{"compound": "CoSiB2O6", "space_group": "R-3", "method": "r2SCAN+U", "bulk modulus [GPa]": 198}
{"compound": "calcium platinum boride (CaPt3B)", "space_group": "P4mm", "method": "DFT (r2SCAN)", "bulk modulus [GPa]": 171}
{"compound": "Heusler TiRu2Al", "space_group": "Fm-3m", "method": "MACE-MPA-0 (machine-learned potential)", "bulk modulus [GPa]": 199}
{"compound": "intermetallic Mg3Ga3Al", "space_group": "Imm2", "method": "DFT (r2SCAN)", "bulk modulus [GPa]": 51}
{"compound": "hafnium titanium nitride (Hf5TiN5)", "space_group": "C2/m", "method": "DFT (r2SCAN)", "bulk modulus [GPa]": 247}
{"compound": "In7PAs2Sb4", "space_group": "R3m", "method": "PET-OMAD-S (machine-learned potential)", "bulk modulus [GPa]": 46}
{"compound": "Zn2BaSbAs", "space_group": "P4/nmm", "method": "DFT (r2SCAN)", "bulk modulus [GPa]": 54}
{"compound": "calcium hafnium nitride (CaHf2N3)", "space_group": "P6_3/mmc", "method": "DFT (r2SCAN)", "bulk modulus [GPa]": 205}
{"compound": "Ba2TeSe", "space_group": "R-3m", "method": "r2SCAN+rVV10", "bulk modulus [GPa]": 36}
{"compound": "KAl3S2O14H6", "space_group": "R-3m", "method": "r2SCANh, Reuss's bound, as under hydrostatic pressure", "bulk modulus [GPa]": 56}
{"compound": "K2MgMo2O8·2H2O", "space_group": "P-1", "method": "DFT (r2SCAN)", "bulk modulus [GPa]": 38}
{"compound": "InSrGeH", "space_group": "P3m1", "method": "DFT (r2SCAN)", "bulk modulus [GPa]": 45}
{"compound": "Nb2N (diniobium nitride)", "space_group": "Pnnm", "method": "DFT (r2SCAN)", "bulk modulus [GPa]": 264}
{"compound": "Tl2Cu3SeS", "space_group": "R3m", "method": "MACE-MPA-0 (machine-learned potential)", "bulk modulus [GPa]": 23}
{"compound": "intermetallic YZn2AlGa", "space_group": "P4/nmm", "system": "1 + 1 superlattice", "method": "PET-MAD-S 1.6 (machine-learned potential)", "bulk modulus [GPa]": 84}
{"compound": "H2SO4 (sulfuric acid)", "space_group": "C2/c", "method": "r2SCAN+rVV10", "bulk modulus [GPa]": 19}